When orthorhombic Y6Fe2Al (space group Immm) is calculated with r2SCAN, the Fermi-level DOS projected onto Y 4d orbitals (per eV per Y atom) is 0.68, the Fermi-level DOS projected onto Fe 3d orbitals (per eV per Fe atom) is 0.56 and the Fermi-level DOS projected onto Al 3p orbitals (per eV per Al atom) is 0.29.